First-principles data

* Mn3As2P10 (P2_1/c, monoclinic): PBE (remark: another spin order may be lower) total magnetic moment per formula unit 2.99 μB
* rucklidgeite (Bi2PbTe4): rev-vdW-DF2 net moment 0.00 μB/formula unit
* orthorhombic SiAs2: optB86b-vdW magnetic moment 0.00 μB/formula unit
* SnVTiC (P-3m1, trigonal): r²SCAN+rVV10 total magnetic moment per formula unit 0.00 μB